HoPd2Pb [Fm-3m] by r2SCAN -> unit-cell volume (Z = 4) 315.4 Å³
ordered Ti₀.₂₅Hf₀.₇₅B [Pmm2, No. 25] by optB86b-vdW -> conventional cell volume 98.44 Å³, number of atoms in the cell 8, volume per atom 12.30 Å³
Ag3Zn6GaB2O12 [I222] by MACE-MPA-0 (machine-learned potential) -> conventional cell volume 556.7 Å³, number of formula units Z 2, volume per atom 11.60 Å³
MgTi₅B₄N₄ [R-3m, No. 166] by r2SCAN -> unit-cell volume (hexagonal axes, 42 atoms) 386.0 Å³, volume per atom 9.190 Å³
GeWO₅ [Amm2, No. 38] by PBEsol -> cell volume 173.6 Å³, number of formula units Z 2
La₃Pd₂Pt₂Ge₄ [Immm, No. 71] by r2SCAN -> volume of the unit cell 471.0 Å³, number of formula units Z 2
NiSeO₄ [Cmcm, No. 63] by PBEsol (remark: not the ground state) -> volume of the unit cell 274.2 Å³, number of formula units Z 4
Sr4ZnCdGe4O2S12 [P-4] by vdW-DF3-opt2 -> conventional cell volume 557.4 Å³, number of formula units Z 1, volume per atom 23.23 Å³
AlIn₂N₃ [Cmc2₁, No. 36] by MACE-MPA-0+D3(BJ) (machine-learned potential) -> cell volume (24 atoms) 328.0 Å³, volume per atom 13.67 Å³
SnSb₂Se₂Te₂ [R-3m, No. 166] by PBEsol -> cell volume V (hexagonal axes) 582.2 Å³, number of formula units Z 3
LiNb₂B₂ [P4/mbm, No. 127] by r2SCAN -> unit cell volume (Z = 2) 114.9 Å³, volume per atom 11.49 Å³
Nd(OH)₂Cl [P2₁/m, No. 11] by r2SCAN -> unit-cell volume (12 atoms) 152.3 Å³
Rb₂SnI₆ [Fm-3m, No. 225] by PBE -> volume of the unit cell 1675 Å³, number of formula units Z 4, volume per atom 46.52 Å³
Ba₂CdB₂O₆ [C2/m, No. 12] by r2SCAN+rVV10 -> unit cell volume (22 atoms) 295.2 Å³, volume per atom 13.42 Å³
SnPtS₄ [Pma2, No. 28] by PBEsol -> unit cell volume 519.9 Å³, number of atoms in the cell 24
PbSn [Pmma] by PBEsol -> unit cell volume 152.2 Å³, number of atoms in the cell 4
Zr2Sn3Se10 [C2/m] by PBE+D3(BJ) -> conventional cell volume (Z = 2) 757.1 Å³
CoPS3 [C2/m] by rev-vdW-DF2 -> volume of the unit cell (Z = 4) 346.1 Å³
NaCoF₆ [R-3, No. 148] by PBEsol (remark: doubtful: two programs disagree under PBEsol) -> unit cell volume (hexagonal axes) 321.1 Å³, number of atoms in the cell 24, volume per atom 13.38 Å³
BaOsRhP₂ [I-4m2, No. 119] by r2SCAN+SOC -> volume of the conventional unit cell (Z = 2) 200.6 Å³, volume per atom 20.06 Å³
Ba₂YFe₄O₈ [Cmmm, No. 65] by PBE+U -> unit cell volume (Z = 2) 434.4 Å³
Ag₃NpCl₈ [R-3m, No. 166] by r2SCAN+rVV10 -> volume of the unit cell (hexagonal axes, Z = 3) 911.2 Å³
CdIn2GeAs4 [I-42m] by r2SCAN -> volume of the conventional unit cell (16 atoms) 429.7 Å³
awaruite (FeNi₃) by AM05 -> unit cell volume (4 atoms) 42.15 Å³